Within DFT-r2SCAN, Ca3La2PuN6 (C2/m) is found to have an average Bader volume of Ca of 12.9 Å3, an average Bader volume of La of 19.3 Å3, an average Bader volume of Pu of 15.2 Å3 and an average Bader volume of N of 16.8 Å3. CuCs3F6 (C2/m) was studied in DFT-r2SCAN, where its average Bader volume of Cs equals 34.5 Å3, its average Bader volume of Cu equals 7.0 Å3 and its average Bader volume of F equals 15.6 Å3. Cu2YO4 (C2/c) was studied in DFT-r2SCAN, where its average Bader volume of Y equals 11.8 Å3, its average Bader volume of Cu equals 9.2 Å3 and its average Bader volume of O equals 11.4 Å3. Within DFT-r2SCAN, InNi2Zr2 (P4/mbm) is found to have an average Bader volume of Zr of 14.3 Å3, an average Bader volume of Ni of 17.3 Å3 and an average Bader volume of In of 22.3 Å3. Rh2CaBaGe2 (P4mm) was studied in r2SCAN+rVV10, where its average Bader volume of Ba equals 32.7 Å3, its average Bader volume of Ca equals 17.8 Å3, its average Bader volume of Rh equals 19.1 Å3 and its average Bader volume of Ge equals 27.3 Å3. Within DFT-r2SCAN, MgAs2Se4 (C2/m) is found to have an average Bader volume of Mg of 6.3 Å3, an average Bader volume of As of 17.4 Å3 and an average Bader volume of Se of 31.1 Å3. Within r2SCAN+U, MnBa2TeO6 (Fm-3m) is found to have an average Bader volume of Ba of 21.7 Å3, an average Bader volume of Mn of 9.4 Å3, an average Bader volume of Te of 8.4 Å3 and an average Bader volume of O of 13.0 Å3. Zn3Mg7 (P63mc) was studied in DFT-r2SCAN, where its average Bader volume of Mg equals 11.7 Å3 and its average Bader volume of Zn equals 39.9 Å3. Ni2SeO3F2 (Pnma) was studied in r2SCAN+U, where its average Bader volume of Ni equals 9.0 Å3, its average Bader volume of Se equals 13.8 Å3, its average Bader volume of O equals 12.6 Å3 and its average Bader volume of F equals 11.8 Å3. CuPt7Pd2Sb2 (Cmmm) was studied in DFT-r2SCAN, where its average Bader volume of Pd equals 15.5 Å3, its average Bader volume of Pt equals 17.3 Å3, its average Bader volume of Cu equals 10.2 Å3 and its average Bader volume of Sb equals 16.4 Å3. CoMg2Y (P-1) was studied in DFT-r2SCAN, where its average Bader volume of Y equals 19.1 Å3, its average Bader volume of Mg equals 15.7 Å3 and its average Bader volume of Co equals 33.9 Å3. Within DFT-r2SCAN, Ga5Ru6Ti (Cmmm) is found to have an average Bader volume of Ti of 8.8 Å3, an average Bader volume of Ru of 16.5 Å3 and an average Bader volume of Ga of 11.1 Å3. Within r2SCAN+rVV10, CuInSb2Se5 (Cmc21) is found to have an average Bader volume of Cu of 14.2 Å3, an average Bader volume of In of 18.0 Å3, an average Bader volume of Sb of 24.3 Å3 and an average Bader volume of Se of 28.6 Å3. Within DFT-r2SCAN, Pd3Ca2O8 (R-3m) is found to have an average Bader volume of Ca of 12.4 Å3, an average Bader volume of Pd of 11.5 Å3 and an average Bader volume of O of 13.5 Å3. Within DFT-r2SCAN, Pd6SnSbTe (I4mm) is found to have an average Bader volume of Pd of 17.2 Å3, an average Bader volume of Sn of 15.7 Å3, an average Bader volume of Sb of 25.9 Å3 and an average Bader volume of Te of 24.5 Å3. Within DFT-r2SCAN, BaZn3Ga4 (P4/mmm) is found to have an average Bader volume of Ba of 25.6 Å3, an average Bader volume of Zn of 18.3 Å3 and an average Bader volume of Ga of 20.2 Å3. La6As2PSe3 (C2/m) was studied in r2SCAN+rVV10, where its average Bader volume of La equals 23.1 Å3, its average Bader volume of As equals 34.5 Å3, its average Bader volume of P equals 32.6 Å3 and its average Bader volume of Se equals 33.9 Å3. Within r2SCAN+U, NpCs2F7 (C2/c) is found to have an average Bader volume of Cs of 34.4 Å3, an average Bader volume of Np of 13.6 Å3 and an average Bader volume of F of 14.7 Å3. ScMgCu3Se4 (P-43m) was studied in DFT-r2SCAN, where its average Bader volume of Cu equals 16.3 Å3, its average Bader volume of Mg equals 6.7 Å3, its average Bader volume of Sc equals 10.6 Å3 and its average Bader volume of Se equals 32.6 Å3. ZrCu (P21/m) was studied in DFT-r2SCAN, where its average Bader volume of Zr equals 16.4 Å3 and its average Bader volume of Cu equals 18.5 Å3. Ti5Ir4Pd (P4/mmm) was studied in DFT-r2SCAN, where its average Bader volume of Ti equals 9.3 Å3, its average Bader volume of Ir equals 20.8 Å3 and its average Bader volume of Pd equals 20.5 Å3. Within DFT-r2SCAN, CuMg11Y (C2/m) is found to have an average Bader volume of Y of 22.5 Å3, an average Bader volume of Mg of 14.5 Å3 and an average Bader volume of Cu of 64.5 Å3. Within r2SCAN+U, V16Bi3O32 (P1) is found to have an average Bader volume of Bi of 24.3 Å3, an average Bader volume of V of 7.3 Å3 and an average Bader volume of O of 12.3 Å3. Ca2Ir2InGe3 (Cm) was studied in DFT-r2SCAN, where its average Bader volume of Ca equals 13.4 Å3, its average Bader volume of Ir equals 24.3 Å3, its average Bader volume of In equals 22.7 Å3 and its average Bader volume of Ge equals 19.8 Å3. Al2Au4Ti3 (P-3m1) was studied in DFT-r2SCAN, where its average Bader volume of Ti equals 11.2 Å3, its average Bader volume of Au equals 24.0 Å3 and its average Bader volume of Al equals 9.8 Å3. MnGe13Si17P (Pm) was studied in DFT-r2SCAN, where its average Bader volume of Mn equals 15.2 Å3, its average Bader volume of Ge equals 22.8 Å3, its average Bader volume of Si equals 20.0 Å3 and its average Bader volume of P equals 25.7 Å3. CoRh2Pt8 (C2/m) was studied in DFT-r2SCAN, where its average Bader volume of Co equals 9.7 Å3, its average Bader volume of Rh equals 13.5 Å3 and its average Bader volume of Pt equals 15.7 Å3. PbY2CdO6 (R3) was studied in DFT-r2SCAN, where its average Bader volume of Pb equals 14.6 Å3, its average Bader volume of Y equals 12.8 Å3, its average Bader volume of Cd equals 15.3 Å3 and its average Bader volume of O equals 14.7 Å3. Co4EuCeSi4 (P4/mmm) was studied in DFT-r2SCAN, where its average Bader volume of Ce equals 18.5 Å3, its average Bader volume of Eu equals 17.3 Å3, its average Bader volume of Co equals 13.9 Å3 and its average Bader volume of Si equals 15.5 Å3. U2Sr2O7 (Imma) was studied in r2SCAN+U, where its average Bader volume of Sr equals 17.9 Å3, its average Bader volume of U equals 15.6 Å3 and its average Bader volume of O equals 15.8 Å3. Within DFT-r2SCAN, CrBa3N3 (P63/m) is found to have an average Bader volume of Ba of 29.5 Å3, an average Bader volume of Cr of 14.6 Å3 and an average Bader volume of N of 18.3 Å3. InY2Si2 (P4/mbm) was studied in DFT-r2SCAN, where its average Bader volume of Y equals 16.3 Å3, its average Bader volume of In equals 26.7 Å3 and its average Bader volume of Si equals 24.8 Å3.